According to SevenNet-0 (machine-learned potential), Hf3TaN (Pm-3m) has a G_VRH of 47.58 GPa, an E_Hill of 129.0 GPa, a C11 of 249.1 GPa, a C12 of 98.79 GPa, a C44 of 34.74 GPa and a Poisson's ratio νH in the Hill approximation of 0.356.